Simulation summary

Task: estimate the optPBE-vdW result for monoclinic In2CuAgSe2Te2 (space group C2).
Answer: unit cell volume (16 atoms) 488.2 Å³

Q: What does HSE06 give for orthorhombic Zn4Ca3 (space group Immm)?
A: The cell volume is 354.4 Å³ and the number of formula units Z is 2.

Q: What does r²SCAN+SOC give for TaNb2W2Mo (space group Cmmm)?
A: The unit cell volume (Z = 2) is 200.9 Å³ and the volume per atom is 16.74 Å³.

Q: What does r2SCAN give for cubic IrCaB (space group P2_13)?
A: The unit cell volume is 197.8 Å³ and the number of atoms in the cell is 12.

Q: What does PBEsol+D3(BJ) give for kesterite CZTSe?
A: The unit cell volume (Z = 2) is 351.9 Å³.

Q: What does B3LYP give for orthorhombic Ca3CuZr4As8O32 (space group Fmm2)?
A: The cell volume (192 atoms) is 2375 Å³.

Q: What does PET-MAD-S 1.6 (machine-learned potential) give for tetragonal SnMgPb3S5 (space group I4mm)?
A: The cell volume V (20 atoms) is 503.8 Å³ and the volume per atom is 25.19 Å³.

Q: What does HSE06 give for trigonal potassium fluorogermanate?
A: The unit cell volume (Z = 1) is 132.4 Å³ and the volume per atom is 14.71 Å³.

Q: What does PET-OMat-S (machine-learned potential) give for ahrensite (ferrous orthosilicate)?
A: The unit-cell volume is 576.7 Å³ and the number of atoms in the cell is 56.

Task: estimate the r2SCAN result for monoclinic SnInSr2 (space group P2_1/m).
Answer: conventional cell volume 285.1 Å³ and number of atoms in the cell 8

Task: estimate the HSE06 result for MgZrO3 (space group R-3).
Answer: unit cell volume (hexagonal axes) 346.9 Å³ and number of atoms in the cell 30

Q: What does r2SCAN give for monoclinic Al3AgNa2Se6 (space group C2/c)?
A: The unit cell volume is 2381 Å³ and the number of atoms in the cell is 96.

Task: estimate the PBE result for Ni5Au8Ag2 (space group Pnnm).
Answer: conventional cell volume 464.1 Å³, number of formula units Z 2 and volume per atom 15.47 Å³

Q: What does r²SCAN+U give for monoclinic Fe2NiSiO6 (space group P2/c)?
A: The volume of the conventional unit cell is 418.4 Å³, the number of atoms in the cell is 40 and the volume per atom is 10.46 Å³.

Task: estimate the MACE-MPA-0 (machine-learned potential) result for rhombohedral Al4Ni (space group R-3m).
Answer: conventional cell volume (hexagonal axes, Z = 3) 223.1 Å³ and volume per atom 14.88 Å³

Q: What does OFR2 give for CrTiSi3C5 (space group P3m1)?
A: The unit cell volume (10 atoms) is 111.3 Å³.

Task: estimate the r2SCAN result for cubic Fe11Si5 (space group Pm-3m).
Answer: volume of the conventional unit cell 169.6 Å³, number of atoms in the cell 16 and volume per atom 10.60 Å³

Task: estimate the HSE06 result for cubic Al4AsBi3 (space group P-43m).
Answer: cell volume (Z = 1) 235.9 Å³

Task: estimate the r2SCAN result for spinel sodium molybdate.
Answer: unit cell volume (Z = 8) 751.0 Å³ and volume per atom 13.41 Å³

Task: estimate the PET-MAD-S 1.6 (machine-learned potential) result for L10 CuAu (space group P4/mmm).
Answer: unit cell volume (2 atoms) 29.23 Å³

Q: What does PBEsol give for trigonal Cu2NCl (space group P3m1)?
A: The cell volume V is 56.35 Å³ and the number of atoms in the cell is 4.

Task: estimate the PET-OMat-S (machine-learned potential) result for InAl3Sb4 (space group P-43m).
Answer: volume of the conventional unit cell (8 atoms) 253.5 Å³ and volume per atom 31.68 Å³

Task: estimate the HSE06 result for monoclinic Ca4Sr4Ba4H5F19 (space group C2).
Answer: volume of the conventional unit cell 1076 Å³ and number of atoms in the cell 72

Task: estimate the HISS result for Hf3V2In (space group Cmmm).
Answer: unit cell volume 239.5 Å³, number of formula units Z 2 and volume per atom 19.96 Å³

Q: What does r²SCAN+rVV10 give for orthorhombic GaCuSeS (space group I2_12_12_1)?
A: The unit-cell volume is 318.6 Å³ and the number of formula units Z is 4.

Q: What does PBE+D3(BJ) give for trigonal ordered WS0.5Se1.5 (space group P3m1)?
A: The cell volume V is 115.3 Å³ and the number of atoms in the cell is 6.

Task: estimate the PBE result for Li2US2 (space group I4/mmm).
Answer: unit-cell volume 162.7 Å³ and number of atoms in the cell 10

Q: What does r2SCAN give for hexagonal Rh6ScP4 (space group P-6)?
A: The volume of the conventional unit cell is 154.0 Å³ and the number of atoms in the cell is 11.

Q: What does r2SCAN give for tetragonal Rh4YLa2Ge3 (space group P-4m2)?
A: The volume of the conventional unit cell (Z = 1) is 198.1 Å³.

Q: What does optB88-vdW give for trigonal WTaSe2Te2 (space group P3m1)?
A: The volume of the unit cell is 149.2 Å³, the number of atoms in the cell is 6 and the volume per atom is 24.87 Å³.

Q: What does PBEsol give for monoclinic HgZn5S6 (space group Pm)?
A: The unit cell volume is 242.1 Å³, the number of formula units Z is 1 and the volume per atom is 20.17 Å³.

Q: What does rev-vdW-DF2 give for WTaSeTe3 (space group P3m1)?
A: The cell volume is 150.0 Å³ and the number of formula units Z is 1.